First-principles data

compound, space group, theory, result
tetragonal WMoPt4, P4/mmm, PBEsol, unit cell volume 90.22 Å³; number of formula units Z 1; volume per atom 15.04 Å³
chalcopyrite ZnSnAs2, I-42d, PET-OMAD-S+D3(BJ) (machine-learned potential), unit cell volume 387.8 Å³; number of atoms in the cell 16
galena (PbS), Fm-3m, LDA, unit cell volume (Z = 4) 196.0 Å³
orthorhombic In2Al2GaN4As, Imm2, r2SCAN+D3(BJ)-ATM+SOC, unit cell volume (20 atoms) 283.2 Å³
CsBiRe2O8, P-3m1, PBEsol, unit cell volume 261.2 Å³; number of formula units Z 1
orthorhombic SrLuO2Br, Cmcm, PBE, unit cell volume (20 atoms) 434.8 Å³; volume per atom 21.74 Å³
orthorhombic BaSr5Zn6(CN2)12, C222, HSEsol, unit cell volume (96 atoms) 1218 Å³
monoclinic Ni5Pt3Al2, Pm, EAM (force field), unit cell volume (10 atoms) 128.0 Å³; volume per atom 12.80 Å³
TbNdNi2As2, P63/mmc, PBE, unit cell volume (Z = 2) 229.2 Å³; volume per atom 19.10 Å³
trigonal Pd2In3, P-3m1, PBEsol, unit cell volume (5 atoms) 98.18 Å³; volume per atom 19.64 Å³
zinc-blende InSb, F-43m, r²SCAN, unit cell volume (8 atoms) 281.7 Å³
Ag3CrO4Br, P4/nmm, LDA, unit cell volume (Z = 2) 272.4 Å³